Simulation summary

With PBEsol+DMFT, we obtain for rhombohedral Ir-Rh-Co-Ni compound IrRhCoNi (R3m, No. 160) a γ of 35.500 mJ/(mol K²).
Calculations on CoPt7 (I4/mmm) (+0.8% biaxial strain in the (001) plane) with PBEsol+DMFT yield a γ of 109.92 mJ/(mol K²).
With PBEsol+DMFT, we obtain for orthorhombic Co-Ir-Ni compound Co2Ir6Ni (Fmmm, No. 69) (on the lattice of Co2Pt6Ni) a γ of 65.673 mJ/(mol K²).
With PBEsol+DMFT, we obtain for BaSrRu2O6 (Imm2) (+0.75% uniaxial strain along [001]) a γ of 70.71 mJ/(mol K²).
With PBEsol+DMFT, we obtain for Hf3Co6Al2In (Immm) a γ of 75.43 mJ/(mol K²).
Calculations on tetragonal Pt-Co-Pd compound PtCo2Pd (P4mm, No. 99) with PBEsol+DMFT yield a γ of 98.52 mJ/(mol K²).
Calculations on hexagonal Mn-Co compound MnCo3 (P63/mmc, No. 194) (+1% biaxial strain in the (0001) plane) with PBEsol+DMFT yield a γ of 35.372 mJ/(mol K²).
Calculations on the (110) face of tetragonal Co-Zn-Al compound Co2ZnAl3 (P4/mmm, No. 123) (8.1 Å film) with PBEsol+DMFT yield a γ of 19.320 mJ/(mol K²).